* Rb2CuF4 (Cmce, orthorhombic): r2SCAN ΔHf -2.5 eV atom⁻¹
* Ni12Pt3Cu (P4/mmm): r2SCAN volume per atom 12 Å3/atom
* Mg2CdZn2Se5 (I-4m2): PET-OMat-S (machine-learned potential) lowest zone-centre optic mode frequency (negative when imaginary) 41.49 cm-1
* disilicon dinitride oxide (Cmc2_1, orthorhombic), Fe substituting for Si (FeSi): r2SCAN with HSE06 band edges transition level ε(1+/0) measured from the VBM 0.82 eV, transition level ε(1+/0) measured down from the CBM 5.78 eV, transition level ε(0/1−) measured from the VBM 1.73 eV, transition level ε(0/1−) measured down from the CBM 4.88 eV, transition level ε(1−/2−) measured from the VBM 4.99 eV, transition level ε(1−/2−) measured down from the CBM 1.62 eV
* a-O66.67Si33.33, interstitial Ca (Ca_i), at the VBM, averaged over sites, with fcc calcium as the elemental reference: r2SCAN (remark: the same calculation in HSE06 failed its lab check; a learned potential made the glass) formation energy of the +2 charge state -8.24 eV, formation energy of the +1 charge state -3.82 eV
* Ta2NbAsP2 (Amm2), -1% uniaxial strain along [001]: r2SCAN density of states N(E) averaged over approximately EF ± 0.2 eV 0.158 states/eV per atom, strain-induced change in total energy 1.177 meV/atom, uniaxial stress (tension positive) -2.235 GPa
* Ti in Al at 600 K: r2SCAN excess volume per solute atom 0.867 Å³
* Ni8Ge (I4/mmm, tetragonal): r2SCAN+rVV10 bulk modulus 220 GPa
* In2SiS3 (P-1): r2SCAN+rVV10 C45 -0.2 GPa, C46 -0.4 GPa, C56 -0.2 GPa
* TiVRuAl (F-43m, cubic): r2SCAN calculated density 6.50 g/cm3, energy of cohesion 5.37 eV atom⁻¹, Fermi-level density of states 0.765 per eV per atom
* Ba2NiCu (R3m): r2SCAN+rVV10 distance to the convex hull 36 meV/atom, energy of cohesion 3.35 eV atom⁻¹, calculated density 4.93 g/cm3
* Y2MgVO6 (P21/c): HSE06 calculated min. direct gap 2.99 eV
* Nb2PdSi2 (C2/m, monoclinic): r2SCAN C_abs/V of a small sphere in water (400–700 nm) 13 μm²/μm³, C_abs/V of a small sphere in water (700–1350 nm) 4.4 μm²/μm³
* Mn2Ni4Zn3 (C2/m), (110) surface, 9.9 Å film: HSE06 (remark: doubtful) WF 4.0 eV
* ScZrAu6 (Pmm2): r2SCAN λ at the reflectance dip 430 nm, reflectance at the dip 38 %
* arsenopyrite-type RuSbS, temp. 300 K: r2SCAN upper cut-off frequency enclosing 50% of the integrated spectral thermal conductivity κ(ω) 66 cm-1, upper cut-off frequency enclosing 90% of the integrated spectral thermal conductivity κ(ω) 129 cm-1
* TaCrSi4 (C2/m, monoclinic): r2SCAN bulk modulus 197 GPa
* α-distrontium divanadate, electrons: HSE06 with spin–orbit coupling (remark: The electrons are so heavy that they may hop rather than move in bands, which the calculation assumes) max. power factor/τ (T = 300 K) 3.9 ×10¹⁰ W/(m K² s), max. power factor/τ (T = 600 K) 4.1 ×10¹⁰ W/(m K² s)
* Cu2Ti3O8 (C2/m, monoclinic): r2SCAN modulus of rigidity 68.6 GPa, Young's modulus E 177 GPa, lateral contraction ratio ν 0.29, calculated density 4.70 g/cm3, bulk modulus −V(∂P/∂V) 130 GPa, universal anisotropy 1.2
* Mn2RhTe6 (P-31m, trigonal): r2SCAN+rVV10 ⟨V_Bader⟩(Mn) 12.4 Å³, ⟨V_Bader⟩(Rh) 17.6 Å³, ⟨V_Bader⟩(Te) 31.4 Å³
* PbZrO3(001) [Pbam] with a Cd(10-11) [P6_3/mmc] overlayer: r2SCAN+rVV10 with HSE06 band edges (remark: this method failed a lab check: a barrier's change between two metals on one substrate) n-SBH 0.97 eV, p-SBH 2.57 eV
* NdPO4(001) [P2_1/c] on an AgGaTe2(101) [I-42d] substrate: r2SCAN+rVV10 work of separation per unit area 0.389 J m-2, minimum atom–atom distance between film and substrate 1.99 Å, interface dipole barrier -0.0567 eV
* Rb2GaWF6 (Fm-3m, cubic): r2SCAN+U Néel temperature 1.1 K, mean-field estimate of the ordering temperature 1.5 K, Curie–Weiss temperature -1.0 K, magnon band width 0.27 meV
* In2Ga2N3As (R3m, rhombohedral): MS0 ΔHf 0.0 eV atom⁻¹
* Cs4PrAc3O8 (R-3m, rhombohedral): r2SCAN m*_DOS (electrons) 0.93 m_0, effective conduction band density of states (300 K) 2.3e+19 per cm³, splitting between the lowest and second-lowest conduction bands 0.00 eV, hole effective mass 1.4 m_0, mh* (DOS) 2.4 m_0, valence-band effective DOS at 300 K 9.2e+19 per cm³
* bridgmanite (magnesium metasilicate) (Pnma, orthorhombic), temp. 300 K: r2SCAN grain-interior phonon thermal conductivity parallel to a at 100 nm grain size 9.9 W m⁻¹ K⁻¹, intragranular κ_lat along the b axis (grain size 100 nm) 10 W m⁻¹ K⁻¹, κL along c in a single 100 nm grain 10 W m⁻¹ K⁻¹
* Ba2La2AsP (Imma, orthorhombic): r2SCAN volume per atom 33 Å3/atom
* Ba2PN3 (P-1, triclinic), holes: HSE06 with spin–orbit coupling thermoelectric power at 300 K and a carrier density of 1e+18 cm⁻³ 623 μV/K, thermoelectric power at 300 K and a carrier density of 1e+19 cm⁻³ 426 μV/K, thermoelectric power at 300 K and a carrier density of 1e+20 cm⁻³ 243 μV/K, thermoelectric power at 300 K and a carrier density of 1e+21 cm⁻³ 108 μV/K
* tantalum(V) chloride (C2/m, monoclinic): r2SCAN+rVV10 ΔHf -1.7 eV atom⁻¹ [expt.: formation enthalpy -859 kJ/mol (monoclinic, 298 K)]
* (21-34)-oriented BiInTe2 surface (R-3m, rhombohedral): r2SCAN E_surf 0.3 J m-2
* K3LuSi2O7 (P6_3/mmc, hexagonal): r2SCAN (remark: has imaginary modes) most negative phonon frequency -34 cm-1, maximum phonon wavenumber 1103 cm-1, highest zone-centre LO frequency 1103 cm-1
* LiBiS2 (R-3m, rhombohedral): r2SCAN with spin-orbit coupling r²SCAN spin-splitting energy ΔE at the VBM 0.000 meV, linear spin-splitting coefficient at the valence band maximum (r2SCAN) 0.00 eV Å, Rashba contribution to the spin texture at the valence band edge (r2SCAN) 0.00 %, spin splitting at the bottom of the conduction band with the r2SCAN meta-GGA 0.000 meV, r2SCAN k-linear spin-splitting coefficient at the CBM 0.00 eV Å